{"formula": "Sn3SSe2", "sg": "#15", "case": "cell parameters taken from Pb3SSe2", "xc": "PET-OMat-S (machine-learned potential)", "lowest optical phonon at the zone centre (negative if imaginary) [cm⁻¹]": -80.70}
{"formula": "CaNi2P2", "sg": "I4/mmm", "xc": "PET-OMat-S (machine-learned potential)", "lowest optical phonon at the zone centre (negative if imaginary) [cm⁻¹]": 125.7}